Formula  Space group  Functional  Result
zinc-blende GaBi  F-43m  r2SCAN  cell volume V 256.5 Å³; number of atoms in the cell 8
ZrSnO₄  I4₁md  PET-OMAD-S (machine-learned potential)  cell volume V (24 atoms) 299.5 Å³
K₃UI₂Cl₆  C2/m  r2SCAN+U  cell volume V 896.9 Å³; number of formula units Z 2
Ba₂NbN₃  Cmce  r2SCAN  cell volume V 973.9 Å³; number of atoms in the cell 48
zinc-blende indium monophosphide  -  r2SCAN  cell volume V (8 atoms) 206.1 Å³; volume per atom 25.76 Å³
Ge3SiO8  Pmmm  r2SCAN+rVV10  cell volume V 106.4 Å³; number of formula units Z 1; volume per atom 8.870 Å³
ordered CuCl₀.₅Br₀.₅  Amm2  PET-OMat-S (machine-learned potential)  cell volume V 146.0 Å³; number of atoms in the cell 8; volume per atom 18.25 Å³
MoRu3  P63/mmc  r2SCAN+SOC  cell volume V 111.8 Å³; number of formula units Z 2